compound, symmetry, method, wavelength (dip in reflectance) [nm], reflectance (dip in reflectance) [%]
Ca3YAl8, R3m, DFT-r2SCAN, 690, 52
LaScPd2Zn2, P-3m1, DFT-r2SCAN, 480, 41
InGa4Sn, P6/mmm, DFT-r2SCAN, 670, 72
Y2PtS, R-3m, DFT-r2SCAN, 400, 24
Y8PSe3S4, R-3m, DFT-r2SCAN, 420, 10
Mg6PtAu, R-3m, DFT-r2SCAN, 700, 47
Y4Pd2Zn, R-3m, DFT-r2SCAN, 400, 24
La2NiAs2, P63/mmc, DFT-r2SCAN, 430, 31
Mg3Ni2In4, C2/m, DFT-r2SCAN, 510, 65
Ca4ZrTa3N8, R-3m, DFT-r2SCAN, 660, 13
Zr5Ru4Pt, P4/mmm, DFT-r2SCAN, 460, 44
Zr2RhIr, Cmcm, DFT-r2SCAN, 390, 45